DFT results

rhombohedral BaSb2Te4 in No. 166 was studied in rVV10, where its volume of the conventional unit cell (hexagonal axes) equals 773.9 Å³ and its number of atoms in the cell equals 21. cubic GaIn3Mn8Fe4 in No. 221 was studied in PBEsol, where its volume of the conventional unit cell equals 212.9 Å³ and its number of atoms in the cell equals 16. Within vdW-DF2, tetragonal MoVN in No. 129 is found to have a volume of the conventional unit cell (6 atoms) of 71.22 Å³. tetragonal Al2CoRh2MnTi2 in No. 115 was studied in N12, where its volume of the conventional unit cell equals 103.5 Å³ and its number of formula units Z equals 1. tetragonal AlCu6Zr in No. 123 was studied in r2SCAN+SOC, where its volume of the conventional unit cell (8 atoms) equals 106.8 Å³ and its volume per atom equals 13.35 Å³. Within r2SCAN, hexagonal Al6Ca2Sr3 in No. 187 is found to have a volume of the conventional unit cell of 301.7 Å³, a number of atoms in the cell of 11 and a volume per atom of 27.43 Å³. hexagonal Cu6GdLaCa in No. 191 was studied in r2SCAN, where its volume of the conventional unit cell (Z = 2) equals 350.1 Å³. monoclinic Hg4PbTe3Se2 in No. 12 was studied in PET-MAD-S 1.6 (machine-learned potential), where its volume of the conventional unit cell (20 atoms) equals 555.4 Å³. Within LDA, trigonal Al3Ga3P5As in No. 156 is found to have a volume of the conventional unit cell of 245.3 Å³ and a number of atoms in the cell of 12. rutile germanium dioxide was studied in SCAN, where its volume of the conventional unit cell equals 56.00 Å³ and its number of formula units Z equals 2. Within LDA, bcc chromium is found to have a volume of the conventional unit cell (2 atoms) of 21.72 Å³. tetragonal zinc molybdate in No. 88 was studied in TM, where its volume of the conventional unit cell equals 262.9 Å³ and its number of atoms in the cell equals 24. Within r2SCAN, thortveitite-type chromium(II) diphosphate is found to have a volume of the conventional unit cell of 258.3 Å³ and a number of formula units Z of 2. Ag2HfSe3 in C2/m was studied in PET-OMat-S (machine-learned potential), where its volume of the conventional unit cell equals 590.9 Å³ and its number of formula units Z equals 4. Within MACE-MPA-0 (machine-learned potential), tetragonal VAu3O4 in No. 121 is found to have a volume of the conventional unit cell (16 atoms) of 258.1 Å³ and a volume per atom of 16.13 Å³. tetragonal Al3Ru4Ta in No. 123 was studied in r2SCAN, where its volume of the conventional unit cell (8 atoms) equals 111.1 Å³ and its volume per atom equals 13.89 Å³. Au13Al2 in P-1 was studied in r2SCAN, where its volume of the conventional unit cell equals 259.3 Å³, its number of formula units Z equals 1 and its volume per atom equals 17.29 Å³. Fe2Ni in P-3m1 was studied in MEAM (force field), where its volume of the conventional unit cell equals 34.82 Å³ and its number of formula units Z equals 1. NiAs-type vanadium phosphide was studied in PBEsol, where its volume of the conventional unit cell (4 atoms) equals 51.48 Å³ and its volume per atom equals 12.87 Å³. Within PBEsol, cubic uranium arsenide in No. 225 is found to have a volume of the conventional unit cell of 183.7 Å³ and a number of atoms in the cell of 8. SnTiSe2Te2 in P3m1 was studied in LDA, where its volume of the conventional unit cell equals 149.8 Å³ and its number of atoms in the cell equals 6. Within r2SCAN, trigonal GaVTiN in No. 164 is found to have a volume of the conventional unit cell of 97.60 Å³ and a number of formula units Z of 2. Within r2SCAN+rVV10, orthorhombic BeGeN2 in No. 33 is found to have a volume of the conventional unit cell (16 atoms) of 146.4 Å³. Within r2SCAN, rhombohedral CdNa2K2SbAs in No. 160 is found to have a volume of the conventional unit cell (hexagonal axes, 21 atoms) of 756.8 Å³. monoclinic AsP5 in No. 8 was studied in r2SCAN+D3(BJ), where its volume of the conventional unit cell equals 244.4 Å³ and its number of formula units Z equals 2. rhombohedral cadmium titanate was studied in WC, where its volume of the conventional unit cell (hexagonal axes, Z = 6) equals 354.1 Å³. rhombohedral GePb5C2 in No. 160 was studied in PBEsol, where its volume of the conventional unit cell (hexagonal axes, Z = 3) equals 594.9 Å³ and its volume per atom equals 24.79 Å³. orthorhombic Sn3HgCs2S8 in No. 19 was studied in BLYP (remark: it relaxed far from the starting structure), where its volume of the conventional unit cell equals 2221 Å³ and its number of formula units Z equals 4. Within r2SCAN, cubic Pt3CoSi8 in No. 221 is found to have a volume of the conventional unit cell of 180.1 Å³ and a number of formula units Z of 1. Within rigid-ion Morse (force field), andalusite (Al2SiO5) is found to have a volume of the conventional unit cell (Z = 4) of 336.9 Å³. Within rev-vdW-DF2, trigonal WNbS3Se in No. 156 is found to have a volume of the conventional unit cell (Z = 1) of 115.2 Å³. Within AM05, tetragonal GaRhPdTi in No. 119 is found to have a volume of the conventional unit cell (8 atoms) of 112.7 Å³.